Simulation summary

compound; space group; system; method; result
Rh3InSnS2; R-3m; -; HSE06; theoretical band gap including spin-orbit coupling 0.00 eV
Cl1 Lu1 Mo1 O4; P-1; electron transport; r2SCAN + SOC; "Seebeck coefficient S at T = 600 K and doping concentration 1e+18 cm⁻³ -675 μV/K; Seebeck coefficient S at T = 600 K and doping concentration 1e+19 cm⁻³ -477 μV/K; Seebeck coefficient S at T = 600 K and doping concentration 1e+20 cm⁻³ -282 μV/K; Seebeck coefficient S at T = 600 K and doping concentration 1e+21 cm⁻³ -118 μV/K"
Ag5 Pt3; Cmmm; -; r2SCAN; formation energy from the elements 0.00 eV atom⁻¹
I6 In1 Lu1 Rb2; Fm-3m; -; HLE16; electron band mass 0.54 m0
beta-dialuminium titanium pentaoxide; Cmcm; -; r2SCAN; energy spacing of the two uppermost valence bands 0.26 eV
Pb1 S2 Ta1; P6_3/mmc; -; r2SCAN; "closest Ta–S contact distance 2.48 Å; closest Pb–S contact distance 2.94 Å"
C4H6N7NaO2; P2_1/c; -; r2SCAN+rVV10; "V_zz at the Na nucleus -0.93 ×10²¹ V/m²; Na quadrupolar asymmetry parameter η_Q 0.74; absolute value of the nuclear quadrupole coupling constant of sodium 2.35 MHz; max. NQR freq. (Na) 1.28 MHz"
Y4RuCu3; -; (110) film, about 7 Å thick, with Zn for the outermost Cu; r2SCAN; WF 3.66 eV